Computed values

[r2SCAN+U] NbMoO4 (Pbcn): cell volume (Z = 4) = 278.6 Å³
[vdW-DF2] Ta5Si (R-3m): cell volume (hexagonal axes) = 337.0 Å³, number of formula units Z = 3, volume per atom = 18.72 Å³